DFT results

CoAuSn2 (P-3m1)
functional: PBEsol
cell volume V: 75.69 Å³
number of atoms in the cell: 4

Cu2CdSiS2Te2 (Fmm2, orthorhombic)
functional: PET-OMAD-S+D3(BJ) (machine-learned potential)
cell volume V: 701.3 Å³
number of formula units Z: 4
volume per atom: 21.92 Å³